crystal, space group, system, theory, remark, result
La3Rh2Al9, "Immm, #71", -, DFT (r2SCAN), -, real part of the dielectric function at 633 nm 0.75; imaginary permittivity ε″ at 633 nm 25
Ti3Ni3Ge2Si, "P-62m, #189", "(10-10) face, 16.0 Å film", BEEF-vdW, -, work function 3.91 eV
W5RuIr4, "P4/mmm, #123", -, DFT (r2SCAN), -, elastic constant C11 713 GPa; elastic constant C12 110 GPa; elastic constant C13 236 GPa; elastic constant C33 597 GPa; elastic constant C44 225 GPa; elastic constant C66 100 GPa
YPtCrO6, "P-31c, #163", -, DFT (r2SCAN), -, ⟨V_Bader⟩(Y) 12.9 Å³; ⟨V_Bader⟩(Pt) 12.1 Å³; ⟨V_Bader⟩(Cr) 6.4 Å³; ⟨V_Bader⟩(O) 12.6 Å³
NiSe2 bilayer, -, -, r2SCAN+rVV10, -, normal interface stiffness (Knn) 113 GPa/nm; shear stiffness 26.9 GPa/nm; interlayer gap between outermost atomic planes 2.55 Å
Ca2ZnBiAs, "P21/m, #11", -, r2SCAN+rVV10, -, root-mean-square displacement of bismuth atoms along a at 298 K 0.125 Å; root-mean-square displacement of bismuth atoms along b at 298 K 0.098 Å; rms displacement of Bi along c at 298 K 0.129 Å; root-mean-square displacement of arsenic atoms along a at 298 K 0.114 Å; root-mean-square displacement of arsenic atoms along b at 298 K 0.101 Å; rms displacement of As along c at 298 K 0.120 Å
I-42d ZnCN2(110) covered by Fm-3m Pt(110), -, -, r2SCAN+rVV10, -, shortest film–substrate distance 2.09 Å; dipole-induced potential shift at the interface 0.151 eV
lithium hexafluoroantimonate (LiSbF6), "R-3, #148", fluorine interstitial (F_i), r2SCAN with HSE06 band edges, -, number of unpaired electrons in the +1 charge state 0.00; number of unpaired electrons in the 0 charge state 1; number of unpaired electrons in the -1 charge state 0.00
Sc4ZrCu, "P4/mmm, #123", -, DFT (r2SCAN), -, wavelength of the dip in R(λ) 400 nm; reflectance at the dip minimum 40 %
Sc2HfO5, "C2/c, #15", -, DFT (PBEsol), -, Debye temperature derived from elastic moduli 518.3 K
IrSbS, Pca21, electrons, HSE06 + SOC, -, maximum S²σ/τ at room temperature for abs(S) ≥ 100 μV/K 3.2 ×10¹⁰ W/(m K² s); maximum S²σ/τ at 600 K for abs(S) ≥ 100 μV/K 8.5 ×10¹⁰ W/(m K² s)
FrMgI3, "P63/mmc, #194", -, r2SCAN+rVV10, -, E_above_hull 0.0 meV/atom; crystallographic density Dx 5.12 g/cm³; SOC-corrected formation energy -1.448 eV atom⁻¹
CrRh4Pt4, "I4/mmm, #139", -, DFT (r2SCAN), -, crystallographic density Dx 16.02 g/cm³; E_compound − E_competing phases 4 meV/atom; E_coh per atom 5.46 eV atom⁻¹; Fermi-level density of states 1.06 per eV per atom
SrCoAgP, "P4/nmm, #129", -, r2SCAN + SOC, -, magnetocrystalline anisotropy constant -0.25 MJ/m³; magnetic anisotropy energy (MAE) -0.13 meV per magnetic atom
SrTa2V2O11, "Cm, #8", negative charge carriers (e⁻), r2SCAN + SOC, -, "S (300 K, doping 1e+18 cm⁻³) -516 μV/K; S (300 K, doping 1e+19 cm⁻³) -320 μV/K; S (300 K, doping 1e+20 cm⁻³) -143 μV/K; S (300 K, doping 1e+21 cm⁻³) -50 μV/K"
La2In, P-6m2, -, DFT (r2SCAN), "With all its spins parallel, the crystal lies 9.4 meV per spin above this order in r2SCAN, which is far more than in the model. So its spins don't follow the model, and none of these values can be relied on", Weiss temperature 498 K
ordered Rb0.5K1.5AuAs, "Pm, #6", -, r2SCAN+rVV10, -, hole effective mass along a direction 5° from [101] 1.7 m0; hole effective mass along b 2.9 m0; hole effective mass along a direction 3° from [10−1] 6.0 m0
CsYI4, "C2/c, #15", -, r2SCAN+rVV10, -, ΔHf -1.64 eV atom⁻¹
Na7AgPd4Te7Se, Cm, -, DFT (r2SCAN), -, shear modulus 10 GPa; Young modulus 27 GPa
Ca(VO)2(PO4)2, Fdd2, at 600 K, r2SCAN+U, -, wavenumber below which modes carry 50% of the heat in a polycrystal with 100 nm grains 84 cm-1; wavenumber below which modes carry 90% of the heat in a polycrystal with 100 nm grains 856 cm-1
Mg4Ag5In, "P4/mmm, #123", -, DFT (r2SCAN), -, optical absorption per unit volume of a small spherical particle in water between 400 and 700 nm 11 μm²/μm³; optical absorption per unit volume of a small spherical particle in water between 700 and 1350 nm 3.5 μm²/μm³
CoGaV3Se8, "R3m, #160", at 600 K, DFT (r2SCAN), -, median free path ℓ of the phonons that carry heat 40 nm; median group velocity of heat-carrying phonons 2.6 km/s; κ-weighted median phonon relaxation time 14 ps
Sn2MoF8, P-1, -, r2SCAN+U+rVV10 shifted to the HSE06 gap, -, theoretical absorption onset energy minus bandgap 0.20 eV; photon energy at which the direct absorption coefficient reaches 10 μm⁻¹ 4.66 eV; α_dir(589 nm) 0.00 per μm; maximum theoretical PV efficiency for a 0.5-micrometer-thick absorber (direct absorption only) 9.8 %
Cd4Bi2O, "I4/mmm, #139", -, r2SCAN+rVV10, -, ΔHf -0.21 eV atom⁻¹